DFT results

Task: estimate the r²SCAN+SOC result for AuHf5 [No. 65].
Answer: computed band gap Eg 0.00 eV

Task: estimate the r²SCAN+rVV10 result for C13H12O6 [No. 4].
Answer: computed band gap Eg 4.17 eV